Simulation summary

With GGA-PBEsol, we obtain for LaCuSi<sub>2</sub> in #166 a lowest optical phonon at the zone centre (negative if imaginary) of 106.9 cm⁻¹, a resistivity from phonons at 300 K (in the basal plane) of 22.93 μΩ cm, a resistivity from phonons at 300 K (along c) of 41.41 μΩ cm, an electron-phonon coupling constant λ of 0.346 and an electrons' mean free path at 300 K of 9.368 nm. Calculations on V7Cu in Im-3m with PBEsol+SOC yield a density of states within about 0.2 eV of the Fermi level of 1.328 states/eV per atom. With r2SCAN+rVV10 with HSE06 band edges, we obtain for Mg vacancy in Mg4ZnSe5 in R3m (site 3a at 0 0 0.4) an emission width at 300 K (electron capture at charge -1) of 0.42 eV. With r²SCAN, we obtain for K<sub>2</sub>Zn<sub>2</sub>Si<sub>8</sub>O<sub>19</sub> in #5 (remark: signs depend on the cell's orientation) a Pockels coefficient (r12) of -0.87 pm/V, a Pockels coefficient (r43) of -0.36 pm/V, a Pockels coefficient (r22) of 0.34 pm/V, a Pockels coefficient (r32) of -0.24 pm/V, a Pockels coefficient (r61) of -0.23 pm/V and a Pockels coefficient (r52) of -0.18 pm/V. Calculations on ilmenite NaNbO<sub>3</sub> with r²SCAN yield a lowest optical phonon at the zone centre (negative if imaginary) of 165.6 cm⁻¹, a mean lattice thermal conductivity at 300 K of 5.090 W/(m K), a lattice thermal conductivity across the c axis at 300 K of 6.138 W/(m K), a lattice thermal conductivity along the c axis at 300 K of 2.993 W/(m K) and a mean lattice thermal conductivity at 300 K with a single isotope of each element of 5.091 W/(m K). With PBE0, we obtain for the Zn–In complex (Zn<sub>Sn</sub>–In<sub>Sn</sub>) in rutile SnO<sub>2</sub> in #136 a transition level above valence band (-2/-3) of 2.33 eV. With r²SCAN, we obtain for SrIn<sub>2</sub>NpF<sub>8</sub> in #47 a nearest neighbours (Np–F) of 2.22 Å, a nearest neighbours (Sr–F) of 2.50 Å and a nearest neighbours (In–F) of 2.59 Å. Calculations on MgRuAl11 in C2/m with r²SCAN yield a volume of 16 Å³/atom. Calculations on UCe2Cs3S6 in C2/m, No. 12 with r2SCAN+rVV10 yield a volume of 31 Å³/atom. With r2SCAN+rVV10 shifted to the HSE06 gap, we obtain for GeBr<sub>2</sub> in #14 a refractive index at long wavelengths of 2.28, an electronic permittivity of 5.19, a refractive index at 589 nm of 2.40, a birefringence at long wavelengths of 0.132, a birefringence at 589 nm of 0.169 and a Abbe number of 14. Calculations on Ga<sub>4</sub>Al<sub>3</sub>Sb<sub>3</sub>As<sub>4</sub> in #44 with GGA-PBEsol (remark: doubtful: the gap is so narrow that the bands may be inverted) yield an electron effective mass of 0.04 m_e. With HSE, we obtain for AgClF in #76 a computed least direct gap of 1.75 eV.